revPBE run on TiMo [Pm-3m, No. 221] (remark: without LO-TO splitting) finished: maximum zone-center phonon frequency (no LO-TO splitting) = 233 cm⁻¹
SevenNet-0 (machine-learned potential) run on PdNiSi2 [Pmn21, No. 31] (remark: doubtful: it relaxed to a cell whose proportions differ from the given one's by over 8%; without LO-TO splitting) finished: maximum zone-center phonon frequency (no LO-TO splitting) = 372 cm⁻¹